* In4Al3P6As in R3m: r2SCAN meta-GGA unit cell volume (hexagonal axes, 42 atoms) 999.5 Å³
* HfRhGa in P-62m: OFR2 unit cell volume 145.7 Å³, number of atoms in the cell 9